| compound | space group | functional | result |
|---|---|---|---|
| Ga2TaHf3 | Fmm2, orthorhombic | r²SCAN | Hf 5d orbital occupancy per atom 3.0; mean energy of the filled hafnium 5d states measured from the Fermi level -1.44 eV; Ta 5d orbital occupancy per atom 3.9; mean energy of the filled tantalum 5d states measured from the Fermi level -1.31 eV; Ga 4s orbital occupancy per atom 1.0; mean energy of the filled gallium 4s states measured from the Fermi level -6.76 eV |
| ZnN4H8Te | P21, monoclinic | r²SCAN+rVV10 | Zn 3d orbital occupancy per atom 10; centroid of the occupied Zn 3d PDOS (E_VBM = 0) -5.92 eV; N 2p orbital occupancy per atom 3.9; centroid of the occupied N 2p PDOS (E_VBM = 0) -6.09 eV; H 1s orbital occupancy per atom 0.5; centroid of the occupied H 1s PDOS (E_VBM = 0) -7.42 eV |